Computed values

DFT-r2SCAN run on Cs5K3BaTi2O9 in P-1 finished: volume of the unit cell = 916.4 Å³, number of atoms in the cell = 40
DFT (LDA) run on Ca3AlO in Pm-3m finished: volume of the unit cell = 105.3 Å³, number of atoms in the cell = 5
rev-vdW-DF2 run on Mg3O(OH)4 in P-3m1 finished: volume of the unit cell = 101.2 Å³, number of atoms in the cell = 12
RPBE run on SrLaAlO4 in I4mm finished: volume of the unit cell (Z = 2) = 186.8 Å³
r2SCAN0 run on AgSbSiO5 in C2/c finished: volume of the unit cell = 382.4 Å³, number of formula units Z = 4
r2SCAN+rVV10 run on V3Cu in Cmmm finished: volume of the unit cell (8 atoms) = 101.2 Å³
DFT-r2SCAN run on MgTaTeO6 in P-31c finished: volume of the unit cell (Z = 2) = 216.5 Å³, volume per atom = 12.03 Å³
DFT-r2SCAN run on BaSrCa in P3m1 finished: volume of the unit cell = 162.2 Å³, number of atoms in the cell = 3
r2SCAN+rVV10 run on CdSn3As2 in P3m1 finished: volume of the unit cell = 183.2 Å³, number of formula units Z = 1
DFT-r2SCAN run on Ba2EuNpO6 in P2_1/c finished: volume of the unit cell (Z = 2) = 337.0 Å³
DFT-HSE06 run on Ba2V3O9 in P2_1 finished: volume of the unit cell = 422.8 Å³, number of formula units Z = 2
DFT-PBEsol run on Fe5Co3PtNi in Amm2 finished: volume of the unit cell = 226.3 Å³, number of atoms in the cell = 20
DFT-HSE06 run on double perovskite Ba2CdTeO6 finished: volume of the unit cell = 584.6 Å³, number of atoms in the cell = 40
r2SCAN+rVV10 run on Mg2CdZnSe4 in I-42m finished: volume of the unit cell = 409.9 Å³, number of formula units Z = 2
r2SCAN+rVV10 run on K2Pt3Se4 in Fmmm finished: volume of the unit cell (36 atoms) = 911.9 Å³
DFT-r2SCAN run on BaCu3B2 in P6/mmm finished: volume of the unit cell = 80.54 Å³, number of atoms in the cell = 6, volume per atom = 13.42 Å³